DFT results

Crystal; Case; Method; Remark; Vertical charge transition level above the VBM, charge +1 to 0 [eV]; Energy separation from the vertical +1 → 0 level up to the conduction band edge [eV]; Vertical charge transition level above the VBM, charge -2 to -1 [eV]; Energy separation from the vertical -2 → -1 level up to the conduction band edge [eV]
In–Ga–Zn–O glass (14.3 at.% In, 14.3 at.% Ga, 14.3 at.% Zn and 57.1 at.% O); oxygen vacancy (V_O), site-averaged; HSE06; "this method missed its lab check; a learned potential made the glass; only 2 of 12 sites gave a value"; 3.03; -0.33; 2.40; 0.33